| Formula | Space group | Case | Theory | Remark | Highest Γ-point phonon frequency [1/cm] |
|---|---|---|---|---|---|
| AgRh(SO4)2 | C2/m | - | r²SCAN | has imaginary modes; without LO-TO splitting | 1270 |
| MgCd7O8 | P3m1 | - | r²SCAN | without LO-TO splitting | 513 |
| Ti3IrCo2 | P4/mmm | - | r²SCAN | doubtful; without LO-TO splitting | 310 |
| post-perovskite calcium metastannate | - | uniaxial [100] strain of +2%, laterally clamped | r²SCAN | without LO-TO splitting | 687 |
| InGa5P6 | P31m | - | GGA-PBEsol | without LO-TO splitting | 382 |
| CaMgSeS | Amm2 | - | r²SCAN | without LO-TO splitting | 354 |
| Sr2Ru4Ge2AsP | Amm2 | biaxially strained by -1% in the (100) plane | GGA-PBEsol | without LO-TO splitting | 386 |
| Sc4BCl6 | Pbam | - | r²SCAN | without LO-TO splitting | 556 |
| TlSbF4 | C2 | biaxially strained by +2% in the (001) plane, cell otherwise fixed | GGA-PBEsol | doubtful: it relaxed to a cell whose proportions differ from the given one's by over 8%; without LO-TO splitting | 485 |
| CuAu-ordered GaAlAs2 | - | - | GGA-PBEsol | without LO-TO splitting | 367 |
| manganese metagermanate ilmenite | - | - | r²SCAN | without LO-TO splitting | 692 |
| Ta2MoPt | Fm-3m | - | r²SCAN | without LO-TO splitting | 218 |
| CaZn3O4 | Cm | - | r²SCAN | without LO-TO splitting | 548 |
| YHfZr2 | Cmmm | - | PET-MAD-S 1.6 (machine-learned potential) | without LO-TO splitting | 156 |
| CaSc2S4 | Cmcm | - | r²SCAN | without LO-TO splitting | 376 |
| YNi3Ag2 | P6/mmm | - | HSE | without LO-TO splitting | 266 |